First-principles data

With r2SCAN, we obtain for a (100) slab of MnFeNi$_2$B$_4$ (manganese iron nickel boride) (Pm, no. 6) a surface energy of 2.26 J/m². With r2SCAN, we obtain for a (103) slab of Sm$_2$Pd$_5$Cu$_5$ intermetallic (Pmmm, no. 47) a surface energy of 1.60 J/m². With r2SCAN, we obtain for a (11$\bar{2}$0) slab of B8 BeTe a surface energy of 0.05 J/m². With r2SCAN, we obtain for the (01-18) surface of Fe4Zn (R-3m) a surface energy of 2.26 J/m². Calculations on a (411) slab of Sr$_4$Be$_4$Ge$_{19}$ (strontium beryllium germanide) (I$\bar{4}$3m, no. 217) with r2SCAN (remark: may be polar) yield a surface energy of 1.00 J/m². Calculations on a (211) slab of Mg$_4$PtCu intermetallic (I422, no. 97) with r2SCAN yield a surface energy of 1.09 J/m². With r2SCAN, we obtain for a (13$\bar{1}$) slab of LaSc$_{11}$Al$_{12}$N$_{24}$ (lanthanum scandium aluminum nitride) (Pm, no. 6) a surface energy of 1.60 J/m². Calculations on a (101) slab of S$_2$Se$_3$Sn$_4$ (C2/m, no. 12) (top layer S2Se3Sn4, then S2Se3Sn4) with r2SCAN+rVV10 yield a surface energy of 0.33 J/m².